Simulation summary

Within r2SCAN+rVV10, orthorhombic samarium ruthenium germanide (Sm2Ru3Ge5) (Ibam) is found to have a volume of the unit cell of 707.6 Å³ and a number of atoms in the cell of 40.
Within r2SCAN, ZrTi2CuN (P4/mmm) is found to have a cell volume of 73.20 Å³ and a number of atoms in the cell of 5.
Ga3PAs2 (Imm2) was studied in r2SCAN, where its conventional cell volume (Z = 2) equals 262.3 Å³.
monoclinic Ag1 P1 Pt1 S2 (P2_1/c) was studied in HSE06+D3, where its unit cell volume equals 353.0 Å³ and its number of atoms in the cell equals 20.
Within HSE06, monoclinic intermetallic Rh2PtAl4 (C2/m) is found to have a unit cell volume of 205.5 Å³ and a number of atoms in the cell of 14.
Within PBEsol+D3, hexagonal potassium copper phosphide (KCuP) (P6_3/mmc) is found to have a cell volume V of 130.7 Å³, a number of formula units Z of 2 and a volume per atom of 21.79 Å³.
Pb2SnZrO6 (Fm-3m) was studied in PBE, where its volume of the conventional unit cell equals 572.7 Å³, its number of formula units Z equals 4 and its volume per atom equals 14.32 Å³.
Within r2SCAN, LiLa2In (Fm-3m) is found to have a unit cell volume (Z = 4) of 488.8 Å³ and a volume per atom of 30.55 Å³.
Within PBEsol, cubic As1 Ba4 S3 (Pm-3m) is found to have a unit cell volume of 260.8 Å³ and a number of atoms in the cell of 8.
trigonal H2 K3 Sb1 (P3_1) was studied in r2SCAN+rVV10, where its unit cell volume equals 472.3 Å³ and its number of atoms in the cell equals 18.
Within PBEsol, tetragonal intermetallic Mo3Re (P4/mmm) is found to have a conventional cell volume (4 atoms) of 60.67 Å³ and a volume per atom of 15.17 Å³.
Within r2SCAN, monoclinic Cu2 Hg1 Pb1 S3 Se1 (Cc) is found to have a volume of the unit cell (Z = 4) of 734.9 Å³.